| formula | symmetry | system | functional | result |
|---|---|---|---|---|
| Nb9MoO25 | C2 | - | r²SCAN+U | energy above hull 15 meV/atom; states at Fermi level 0.16 per eV per atom; unenhanced Sommerfeld coefficient 12.9 mJ/(mol K²); density 4.58 g/cm³ |
| VGe | P2_13 | - | PBEsol+DMFT | electronic heat capacity coefficient γ 3.166 mJ/(mol K²) |
| CuBa2O4(001) | I4/mmm | d_slab = 12.8 Å | PBEsol+DMFT | electronic heat capacity coefficient γ 2.429 mJ/(mol K²) |
| Nd2Zn6Ge3 | P-62m | - | DFT (r2SCAN) | energy above hull 0.0 meV/atom; states at Fermi level 0.12 per eV per atom; unenhanced Sommerfeld coefficient 3.2 mJ/(mol K²); density 7.32 g/cm³ |
| AgYGe | F-43m | - | DFT (r2SCAN) | energy above hull 209 meV/atom; cohesive energy 4.13 eV/atom; states at Fermi level 0.08 per eV per atom; unenhanced Sommerfeld coefficient 0.57 mJ/(mol K²); density 6.57 g/cm³ |
| AuCaSi | P-6m2 | - | DFT (r2SCAN) | energy above hull 30 meV/atom; cohesive energy 4.11 eV/atom; states at Fermi level 0.39 per eV per atom; unenhanced Sommerfeld coefficient 2.73 mJ/(mol K²); density 6.72 g/cm³; formation energy with spin-orbit coupling -0.745 eV/atom |
| Sr2CaPt4Ge3 | P-4m2 | - | DFT (r2SCAN) | energy above hull 102 meV/atom; cohesive energy 4.87 eV/atom; states at Fermi level 0.53 per eV per atom; unenhanced Sommerfeld coefficient 12.4 mJ/(mol K²); density 9.62 g/cm³; formation energy with spin-orbit coupling -0.834 eV/atom |
| FeCuF6 | R-3 | - | r²SCAN+U | isochoric heat capacity (50 K) 22.4 J/(mol K); isochoric heat capacity (100 K) 72.0 J/(mol K); isochoric heat capacity (200 K) 136.0 J/(mol K); isochoric heat capacity (298 K) 164.0 J/(mol K); isochoric heat capacity (600 K) 189.6 J/(mol K); isochoric heat capacity (1000 K) 196.0 J/(mol K) |
| Ru4W | I4/m | - | PBEsol+DMFT | electronic heat capacity coefficient γ 14.465 mJ/(mol K²) |
| TiHf2MgN4 | Imma | - | DFT (r2SCAN) | energy above hull 51 meV/atom; cohesive energy 6.55 eV/atom; states at Fermi level 0.27 per eV per atom; unenhanced Sommerfeld coefficient 5.04 mJ/(mol K²); density 9.34 g/cm³; formation energy with spin-orbit coupling -1.766 eV/atom |
| rubidium tetrachloroaurate (RbAuCl4) | C2/c | - | r²SCAN+rVV10 | isochoric heat capacity (50 K) 66.0 J/(mol K); isochoric heat capacity (100 K) 102.6 J/(mol K); isochoric heat capacity (200 K) 131.4 J/(mol K); isochoric heat capacity (298 K) 140.4 J/(mol K); isochoric heat capacity (600 K) 147.0 J/(mol K); isochoric heat capacity (1000 K) 148.8 J/(mol K) |
| Ca8Pt2Cu | Cm | - | DFT (r2SCAN) | energy above hull 86 meV/atom; cohesive energy 3.31 eV/atom; states at Fermi level 0.70 per eV per atom; unenhanced Sommerfeld coefficient 18.1 mJ/(mol K²); density 3.83 g/cm³; formation energy with spin-orbit coupling -0.391 eV/atom |